[hybrid DFT (HSE06)] BeCaO2 in I-42d, tetragonal: calculated electronic band gap = 6.70 eV
[r²SCAN+rVV10] KFe(CO)3(CN)3 in R-3, rhombohedral: E(VB) − E(VB−1) = 0.01 eV
[r²SCAN+U] Fe4B6O12S in Cm, monoclinic: density-of-states mass of conduction electrons = 22 m_e, conduction-band effective DOS at 300 K = 2.5e+21 cm^-3, separation between the lowest conduction band and the next one of the same spin = 0.05 eV, separation between Ec↑ and Ec↓ = 0.01 eV, hole mass = 20 m_e, valence band DOS mass = 15 m_e
[DFT (r2SCAN)] ScRh3Si7(11-23) surface in R-3c, rhombohedral, terminated by Si over Si and 2 Si: vacuum work function = 4.70 eV
[r²SCAN+rVV10] USbSe4 in C2/m, monoclinic: net magnetization = 0.00 Bohr magnetons per atom
[r²SCAN+rVV10] BiScS3 in P21/m: calculated electronic band gap = 1.82 eV
[r²SCAN+rVV10] Ta5WFe4 in P4/mmm, tetragonal, at a pressure of 3 GPa: mean atomic volume = 14.6 Å3/atom
[hybrid DFT (HSE06)] rocksalt CaO in Fm-3m, cubic, Mn_Ca, 1/16 substitution: calculated max. energy gap near EF = 4.256 eV, calculated energy gap between occupied and unoccupied states = 4.256 eV, total magnetization of the cell = 5 μB, largest atomic spin magnetic moment = 4.577 μB; vs expt.: undoped CaO (rocksalt, Fm-3m): band gap 6.9 eV
[DFT (r2SCAN)] GdAuAs2 in Pnma: shear modulus of elasticity = 40.3 GPa, E = 103 GPa, transverse contraction ratio = 0.28, ρ_calc = 9.95 g/cc, bulk modulus B = 75.6 GPa, universal elastic anisotropy index = 0.45
[r²SCAN linear response, Monte Carlo] FeNi4 in I4/m, transition: Curie: Curie temperature from linear response = 1280 K; vs expt.: Fe0.2Ni0.8 (alloy, Fm-3m): Curie temperature 560 °C
[DFT (r2SCAN)] Ca2IrGa3 in R-3m, rhombohedral: calculated fundamental gap including spin–orbit effects = 0.00 eV
[r²SCAN+rVV10 and r²SCAN] As2O3 in P2_1, monoclinic: electron Fröhlich coupling constant = 1.96, conduction-band polaron binding energy = 131 meV, electron polaron effective mass = 1.4 m_e, αh = 2.51, polaronic binding energy of a hole = 166 meV, hole polaron effective mass = 2.6 m_e
[DFT (r2SCAN)] Y2Co2B2C in C2/m: 4d-projected electron count per Y site in the occupied bands = 2.1, 3d-projected electron count per Co site in the occupied bands = 7.7, centroid of the occupied Co 3d PDOS (EF = 0) = -2.84 eV, 2p-projected electron count per B site in the occupied bands = 2.5, centroid of the occupied B 2p PDOS (EF = 0) = -3.18 eV, 2p-projected electron count per C site in the occupied bands = 3.2
[DFT (r2SCAN)] Ti3Pd12Al in P4/mmm: ħω_p = 2.25 eV, √⟨v_F²⟩ = 4.39 ×10⁵ m/s, ρ·λ = 47.5 ×10⁻¹⁶ Ω m², minimum plasma frequency = 1.44 eV, largest principal plasma frequency = 2.56 eV, ρλ along the most favorable axis = 37.1 ×10⁻¹⁶ Ω m²
[DFT (r2SCAN)] Ti2FePdPt2Al2 in P-4m2, tetragonal: ρ × λ (worst axis) = 17.4 ×10⁻¹⁶ Ω m²
[hybrid DFT (HSE06)] Al6NAsSb4 in C2, Se substituting for Sb (site 1 of 4), 1 in 16: calculated max. energy gap near EF = 0.337 eV, calculated energy gap between occupied and unoccupied states = 0.000 eV